Computed values

r2SCAN+rVV10 with HSE06 band edges run on W(110)/ZrO₂(001) (baddeleyite structure) interface finished: Schottky barrier Φn = 1.15 eV
HSE06+SOC run on MgCdTe2 (space group I-42d), electrons finished: S at carrier concentration 1e+18 cm⁻³ and T = 600 K = -347 μV/K, S at carrier concentration 1e+19 cm⁻³ and T = 600 K = -164 μV/K, S at carrier concentration 1e+20 cm⁻³ and T = 600 K = -51 μV/K
r2SCAN+U run on Fe6In7AlO21 (space group P63/m) finished: magnetic moment = 0.00 μ_B/atom
DFT (r2SCAN) run on HoAsSe (space group Pnma), at 300 K finished: third-order anharmonic force in classically sampled thermal configurations as a percent of the harmonic force = 17, four-phonon share of heat-carrying phonon scattering in per cent = 9, wave-like tunneling share of κL in percent = 2